Simulation summary

Compound, Symmetry, Method, Ratio of the lowest phonon gap's upper edge to its lower (1 if there is no gap) by r2SCAN, Zero-point energy by r2SCAN [meV per atom], Vibrational entropy at 298 K by r2SCAN [J/(mol K)]
monoclinic wolframite ScNbO4, -, "r2SCAN, harmonic", 1, 70.6, 103.2
Zr3SiO8, "I-42m, No. 121", "r2SCAN, harmonic", 1.03, 78.6, 191
K2Cd(CO3)2, R-3m, "r2SCAN, harmonic", 2.13, 88.3, 249
Al2TeO6, "Pnma, No. 62", "r2SCAN, harmonic", 1, 88.5, 108.0
Er3O4Cl, Cmcm, "r2SCAN, harmonic", 1.19, 54.1, 203.2
KLi2P, Pmmn, "r2SCAN, harmonic", 1, 45.9, 108.4
Zr5NiSb3, "P63/mcm, No. 193", "r2SCAN, harmonic", 1, 27.7, 315.9
Sc2NbB5, "Cmcm, No. 63", "r2SCAN, harmonic", 1.06, 87.2, 96.8